Calculated properties

[PET-OMat-S (machine-learned potential)] Nb6InSn in Pm-3: cell volume (8 atoms) = 151.7 Å³
[HSEsol] zinc blende CdTe: cell volume (Z = 4) = 271.7 Å³, volume per atom = 33.96 Å³
[r2SCAN+rVV10] Sn2TeS2 in Ama2: cell volume = 560.4 Å³, number of formula units Z = 4
[GGA-PBEsol] barium manganese arsenide (BaMn2As2) in I4/mmm: cell volume (Z = 2) = 209.4 Å³
[r2SCAN meta-GGA] LiAgAl2Se3Te in P1: cell volume (Z = 1) = 203.4 Å³, volume per atom = 25.42 Å³
[r2SCAN meta-GGA] calcium magnesium copper arsenide (CaMgCu2As2) in P-3m1: cell volume = 108.5 Å³, number of atoms in the cell = 6
[AM05] lead hafnium tin oxide (Pb2HfSnO6) in P4/mmm: cell volume = 138.0 Å³, number of formula units Z = 1
[SevenNet-0 (machine-learned potential)] Tl-Sn compound Tl7Sn3 in C2/m (remark: doubtful: it relaxed to a cell whose proportions differ from the given one's by over 8%): cell volume = 615.6 Å³, number of atoms in the cell = 20
[LAK] rhombohedral CsGeCl3 in R3m: cell volume (hexagonal axes, 15 atoms) = 490.3 Å³, volume per atom = 32.69 Å³
[GGA-PBE] TlTm2SCl5 in P-1: cell volume (Z = 2) = 542.3 Å³
[r2SCAN+D3(BJ)] Ta3TeSe5 in Cm: cell volume (18 atoms) = 411.2 Å³
[r2SCAN meta-GGA] MgCd3Se2Te2 in Cmmm: cell volume = 404.2 Å³, number of formula units Z = 2, volume per atom = 25.26 Å³
[r2SCAN meta-GGA] FeThN2 in P4/mmm: cell volume = 51.56 Å³, number of atoms in the cell = 4
[GGA-PBEsol] hafnium molybdenum titanium nitride (HfMoTiN3) in Imm2: cell volume = 122.6 Å³, number of atoms in the cell = 12
[r2SCAN+rVV10] Be2TeSe in P-4m2: cell volume = 78.72 Å³, number of atoms in the cell = 4
[PBE+D3(BJ)] tin molybdenum sulfide (SnMoS4) in P-6m2: cell volume = 116.6 Å³, number of formula units Z = 1
[PET-OMat-S (machine-learned potential)] In-Cd compound In4Cd3 in R-3m (remark: doubtful: it relaxed to a cell whose proportions differ from the given one's by over 8%): cell volume (hexagonal axes, Z = 3) = 547.0 Å³, volume per atom = 26.05 Å³
[revTPSS] pyrite-type MnSe2 in Pa-3: cell volume = 250.3 Å³, number of atoms in the cell = 12
[MACE-MPA-0+D3(BJ) (machine-learned potential)] Sn2La3BiPb2O12 in R3: cell volume (hexagonal axes, 60 atoms) = 959.2 Å³
[GGA-PBEsol] hexagonal La2O3 in P-3m1: cell volume = 79.81 Å³, number of atoms in the cell = 5, volume per atom = 15.96 Å³
[r2SCAN meta-GGA] cesium yttrium zinc telluride (CsYZnTe3) in Cmcm: cell volume (24 atoms) = 886.3 Å³
[r2SCAN meta-GGA] Ag-Au compound AgAu in Pmma: cell volume = 69.69 Å³, number of formula units Z = 2
[vdW-DF-cx] Ge2SnSe2Te2 in C2/m: cell volume = 386.4 Å³, number of atoms in the cell = 14
[r2SCAN meta-GGA] Ca-Pd-Bi compound Ca8Pd2Bi in C2/m: cell volume (Z = 2) = 699.4 Å³